r²SCAN predicts that potassium hexachlorotantalate(IV) (I4/mmm, no. 139) has a critical strain at the ideal tensile strength of 28 % and an ideal strength in ⟨100⟩ tension of 1.58 GPa.